With SG4, we obtain for a neutral N interstitial in TaNi7 (P-6m2) (24-atom cell, Ta-rich) (remark: doubtful: it includes the strain energy of another functional's geometry) a formation energy E_f of 0.23 eV.

Calculations on a neutral Ge monovacancy in B20 FeGe (P213, no. 198) (Ge-rich) with r2SCAN (remark: ends as Fe on Ge's site beside a vacancy of Fe) yield a formation energy E_f of 0.86 eV.

Calculations on a neutral Al monovacancy in Sc2Ga2Al (P4/mbm, no. 127) (supercell size: 30 atoms, reference: pure elements) with PBEsol yield a formation energy E_f of 2.10 eV.

Calculations on a neutral Sc monovacancy (site 3 of 3) in YSc3Cu4 (P4/mmm, no. 123) (supercell size: 32 atoms, reference: pure elements) with PBEsol yield a formation energy E_f of 2.68 eV.